Task: estimate the r2SCAN meta-GGA result for Y$_{3}$GaC [No. 221].
Answer: intensity reflection coefficient at 450 nm 54 %, intensity reflection coefficient at 550 nm 45 %, intensity reflection coefficient at 633 nm 45 % and intensity reflection coefficient at 650 nm 46 %

Task: estimate the PET-OMat-S (machine-learned potential) result for Zn4SSeTe2 [R3m].
Answer: lowest optical-branch frequency at the BZ center (negative for an imaginary mode) 35.15 cm-1, κ$_{l}$,avg (300 K) 6.131 W m-1 K-1, phonon thermal conductivity perpendicular to the c-axis at room temperature 6.564 W m-1 K-1 and lattice thermal conductivity (κ$_{xx}$ + κ$_{yy}$ + κ$_{zz}$)/3 at room temperature with one isotope per element 6.294 W m-1 K-1

Task: estimate the r2SCAN meta-GGA result for La3Rh7Sn2 [R-3m].
Answer: volume per atom 19.4 Å^3/atom

Q: What does r²SCAN+rVV10 give for Sr$_{2}$(O$_{2}$)F$_{2}$ (001) [No. 12]?
A: The E$_{surf}$ is 0.56 J m-2.

Task: estimate the r²SCAN shifted to the HSE06 gap with spin–orbit coupling result for KHIBr [No. 6].
Answer: direct optical absorption onset E$_{onset}$ at 1 μm⁻¹ 4.72 eV, computed absorption onset energy minus bandgap 0.09 eV, direct optical absorption onset E$_{onset}$ at 10 μm⁻¹ 4.99 eV, direct-transition absorption coefficient α(589 nm) 0.00 per μm and limiting efficiency of a 0.5-micrometre-thick solar cell based on the direct absorption spectrum 0.0 %

Q: What does r2SCAN meta-GGA give for Ta$_{4}$AuC$_{2}$S [No. 187]?
A: The interband ε$_{2}$ at 3 eV is 12 and the interband ε$_{2}$ at 5 eV is 11.

Task: estimate the r²SCAN+DMFT at 600 K with no U on the anions, paramagnetic result for SrYTi$_{2}$O$_{6}$ [No. 31] (double counting: following, bands: r2scan, kelvin: 600, wavelength: 5000).
Answer: lowest plasmon energy (DMFT, best-conducting or mean polarization) 1.22 eV

Q: What does r²SCAN+rVV10 give for the quartz-type SiO$_{2}$(0001)–Pd(111) interface?
A: The interlayer distance at the interface is 2.92 Å.

Q: What does r2SCAN meta-GGA give for Sr$_{2}$EuOsO$_{6}$ [No. 14]?
A: The largest on-site spin moment (sphere-integrated) is 6.03 μB and the altermagnetic stabilisation energy, min E$_{other}$ − min E$_{AM}$ is -1.1 meV per magnetic atom.

Q: What does HSE06 with spin–orbit coupling give for electrons in Ag2HgGeTe3S [Cm]?
A: The max. power factor/τ (T = 300 K) is 5.9 ×10¹⁰ W/(m K² s), the max. power factor/τ (T = 600 K) is 20 ×10¹⁰ W/(m K² s) and the max. power factor/τ (T = 900 K) is 35 ×10¹⁰ W/(m K² s).

Task: estimate the r2SCAN meta-GGA result for scheelite-type CaSeO$_{4}$.
Answer: ε$_{inf}$ 3.11, vibrational part of the static dielectric constant 6.52, refractive index 1.76, birefringence δ 0.023, below-bandgap Fresnel reflectance 0.076 and α$_{el}$ 7.32 Å³ per formula unit

Q: What does r²SCAN+rVV10 give for Hf$_{4}$O [No. 43] (remark: doubtful: it includes the strain energy of another functional's geometry)?
A: The enthalpy of formation is -1.20 eV/atom.

Q: What does r2SCAN meta-GGA give for Ta$_{3}$Pt$_{2}$Ni [No. 11]?
A: The density of electronic states g(E) within roughly 0.4 eV on either side of the Fermi level is 0.731 states/eV per atom, the G$_{VRH}$ is 62.59 GPa, the aggregate Young's modulus Y (VRH) is 172.7 GPa, the polycrystalline Poisson's ratio ν (Hill average) is 0.379, the polycrystalline P-wave velocity is 4.359 km s⁻¹ and the polycrystalline transverse sound velocity is 1.923 km s⁻¹.

Q: What does r²SCAN+rVV10 give for Ta$_{2}$Cr [No. 139]?
A: The modulus of rigidity (G) is 73 GPa and the Young's modulus is 197 GPa.

Task: estimate the PBE0 result for Mg$_{6}$CdZnO$_{8}$ [No. 123].
Answer: PBE0 band gap 3.68 eV

Task: estimate the r2SCAN meta-GGA result for GeSi [No. 12] (T = 300 K).
Answer: a-axis lattice thermal conductivity of a single 100 nm grain 7.1 W m-1 K-1, b-axis κ$_{ph}$ within one 100 nm crystallite 17 W m-1 K-1 and c-axis lattice thermal conductivity of a single 100 nm grain 8.7 W m-1 K-1